When TeSe in P212121, no. 19 is calculated with r2SCAN+rVV10, the n(Te 5s) per atom summed over filled states is 1.9, the centre of gravity of the occupied Te 5s states with respect to the top of the valence band is -11.15 eV, the n(Te 5p) per atom summed over filled states is 3.8, the centre of gravity of the occupied Te 5p states with respect to the top of the valence band is -2.98 eV, the n(Se 4p) per atom summed over filled states is 4.3 and the centre of gravity of the occupied Se 4p states with respect to the top of the valence band is -2.94 eV. When AuGeAs in C2, no. 5 (at 300 K) is calculated with DFT (r2SCAN), the upper cut-off frequency enclosing 50% of the integrated spectral thermal conductivity κ(ω) is 41 cm^-1 and the upper cut-off frequency enclosing 90% of the integrated spectral thermal conductivity κ(ω) is 81 cm^-1. We ran DFT (r2SCAN) on Nb3IrRu2 in P4/mmm and found that its mass density is 11.72 g/cm^3, its mean NN distance is 2.736 Å, its unit-cell edge length a is 2.992 Å, its unit-cell edge length c is 10.65 Å and its mean bond length between the Ru site and its 12 nearest neighbours is 2.822 Å. When Mg2LaZn2 in I4/mmm (-1% biaxial strain in the (110) plane) is calculated with DFT (LDA), the density of electronic states g(E) within roughly 0.2 eV on either side of the Fermi level is 0.893 states/eV per atom, the strain energy per atom is 1.519 meV atom⁻¹ and the average in-plane stress (tensile positive) is -1.006 GPa. When C10H20N2NiS4 in P21/c is calculated with r2SCAN+rVV10, the electric field gradient V_zz at N is -6.81 ×10²¹ V/m², the quadrupole asymmetry parameter for nitrogen is 0.03, the absolute value of the nuclear quadrupole coupling constant of nitrogen is 3.36 MHz, the N NQR frequency ν_NQR (highest line) is 2.54 MHz, the electric field gradient V_zz at Ni is -16.4 ×10²¹ V/m² and the quadrupole asymmetry parameter for nickel is 0.09. When Ca5Ag2Au in I4/mcm, no. 140 is calculated with DFT (r2SCAN), the number of electrons outside the atoms per formula unit is 0.13. When RhPd5 in P4/mmm, no. 123 is calculated with r2SCAN + spin-orbit coupling, the magnetization due to electron spin is 0.45 T. We ran PET-OMat-S (machine-learned potential) on ordered Mg0.5Cd0.25Zn0.25O in P-4m2, no. 115 and found that its elastic stiffness constant C44 is 54.00 GPa, its ν_VRH is 0.347, its longitudinal wave speed c_L in a polycrystal is 5.967 km/s, its polycrystalline transverse sound velocity is 2.886 km/s and its elastic Debye temperature θ_D is 407.1 K.